Computed values

orthorhombic CrFeAlB2 (space group No. 38)
functional: r2SCAN
ε_2^inter(0.5 eV): 37
ε_2^inter(0.75 eV): 27
ε_2^inter(1 eV): 19
ε_2^inter(1.25 eV): 20
ε_2^inter(1.5 eV): 24
ε_2^inter(2 eV): 19

CaRuCu (space group Imma)
functional: r2SCAN
remark: metallic, and in good metals electrons carry most of the heat
ratio of bulk modulus to shear modulus: 2.36
longitudinal elastic wave velocity (v_l): 5.10 km s⁻¹
speed of sound (transverse waves): 2.66 km s⁻¹
average sound velocity: 2.97 km s⁻¹
Debye temperature: 343 K
minimum lattice thermal conductivity κ_min: 0.87 W/mK

tetragonal VAu (space group No. 129), at 16 GPa
functional: PBEsol
remark: without LO-TO splitting
highest phonon wavenumber at q = 0 (without LO–TO splitting): 248 cm-1

a-Si22.8Ca15.8O61.4
functional: r2SCAN
remark: a learned potential made the glass
ε_s: 7.675

Ba2ZnS2F2 (space group P-4m2)
functional: r2SCAN
shortest Zn–S distance: 2.43 angstrom
shortest Ba–F distance: 2.61 angstrom

cubic Rb2HgPo (space group No. 225)
functional: r2SCAN+rVV10
shortest Rb–Hg distance: 3.74 angstrom
shortest Rb–Po distance: 3.74 angstrom

cubic Ho6Zn23 (space group No. 225)
functional: r2SCAN
number of electrons per f.u. not assigned to any atom: 0.24

tetragonal LaCoNiGe2 (space group No. 119)
functional: r2SCAN
incompressibility: 110 GPa

rhombohedral Li2TlSbBr6 (space group No. 148)
functional: PET-OMat-S (machine-learned potential)
stiffness matrix element C44: 4.67 GPa
ν_VRH: 0.289
polycrystalline longitudinal elastic wave velocity v_l: 2.309 km s⁻¹
polycrystalline transverse sound velocity: 1.258 km s⁻¹
elastic Debye temperature θ_D: 128.8 K

tetragonal Cu2MgSnTe4 (space group No. 121)
functional: an independent-particle absorption spectrum (r2SCAN+rVV10, shifted to HSE06's gap)
calculated energy of the absorption threshold above the fundamental gap: 0.03 eV
birefringence at 589 nm: 0.298
real refractive index (589 nm): 2.87

trigonal TlAgRhF6 (space group No. 149)
functional: r2SCAN
principal component of the electric field gradient at the fluorine site: 15.3 ×10²¹ V/m²
asymmetry parameter η of the F EFG tensor: 0.52

half-Heusler HfIrSb, electron transport
functional: HSE06 with spin–orbit coupling
Seebeck coefficient at 300 K and a carrier concentration of 1e+18 cm⁻³: -333 μV K⁻¹
Seebeck coefficient at 300 K and a carrier concentration of 1e+19 cm⁻³: -154 μV K⁻¹
Seebeck coefficient at 300 K and a carrier concentration of 1e+20 cm⁻³: -52 μV K⁻¹
Seebeck coefficient at 300 K and a carrier concentration of 1e+21 cm⁻³: -69 μV K⁻¹